DFT results

Sc3AsO6 [#2] by r2SCAN+rVV10 -> unit cell volume (80 atoms) 1078 Å³, volume per atom 13.48 Å³
HfTiO4 [I41/a] by SevenNet-l3i5 (machine-learned potential) -> unit cell volume (24 atoms) 258.9 Å³